DFT results

[r2SCAN] Mg2ZnHg4Te7 [R3m] (remark: doubtful: the gap is so narrow that the bands may be inverted): harmonic mean of the directional hole effective masses = 0.084 m_e